DFT results

formula  functional  remark  index of refraction at 1550 nm
amorphous As17Ge10Se73  r²SCAN with HSE06's shift  a learned potential made the glass  2.625